CuLuO₃ in Pnma, (301) slab
functional: r²SCAN+U+rVV10
remark: may be polar
surface energy per unit area: 1.62 J m⁻²

Pd₂CaGe₂ in I4/mmm, (001) slab, top layer a half layer of Ca, then Ge
functional: DFT-r2SCAN
surface energy per unit area: 1.09 J m⁻²

Hf3Zn3N in Fd-3m, (110) surface
functional: DFT-r2SCAN
surface energy per unit area: 2.07 J m⁻²

La₂Si₇C₅N₄F₂ in Cmc2₁, (100) slab
functional: DFT-r2SCAN
surface energy per unit area: 0.98 J m⁻²

Ag2NiF4 in P21/c, (010) surface
functional: DFT-r2SCAN
surface energy per unit area: 0.57 J m⁻²

AlZnMg₁₄ in P6̄m2, (0001) slab
functional: DFT-r2SCAN
surface energy per unit area: 0.60 J m⁻²

Al₂NiNb in I4̄m2, (100) slab, 5.7 Å thin film
functional: DFT-r2SCAN
surface energy per unit area: 2.03 J m⁻²

Ga₄P₃N in Amm2, (111) slab
functional: r²SCAN+rVV10
surface energy per unit area: 1.01 J m⁻²

RhSmGe₃ in I4mm, (112) slab
functional: DFT-r2SCAN
surface energy per unit area: 1.01 J m⁻²

TiGeO3 in R-3, (0001) surface
functional: DFT-r2SCAN
surface energy per unit area: 0.03 J m⁻²

AlB2-type TiU₂, (112̄0) slab
functional: DFT-r2SCAN
surface energy per unit area: 2.18 J m⁻²

SrRh6Si4 in P-6m2, (10-10) surface
functional: DFT-r2SCAN
surface energy per unit area: 1.90 J m⁻²

vysotskite (palladium sulfide) in P4₂/m, (120) slab
functional: DFT-r2SCAN
surface energy per unit area: 0.89 J m⁻²

Pd₄Sr₂As₃ in I4̄m2, (100) slab, 8.5 Å thin film
functional: r²SCAN+D3(BJ)-ATM
surface energy per unit area: 1.26 J m⁻²

Fe₅Si in P3̄m1, (101̄3) slab
functional: DFT-r2SCAN
surface energy per unit area: 2.45 J m⁻²

Al₂Cu₅Pd in P4̄m2, (001) slab
functional: DFT-r2SCAN
surface energy per unit area: 1.73 J m⁻²